1. Cs2NiMoSe4 [Fddd]: r²SCAN+rVV10 electron effective mass m$_n$* (density of states) 3.7 m₀, N$_c$ at 300 K 1.8e+20 cm^-3, energy difference between the first and second conduction bands 0.00 eV, hole eff. mass 3.3 m₀, m$_{dh}$* 7.3 m₀, valence band effective density of states N$_v$ at 300 K 5e+20 cm^-3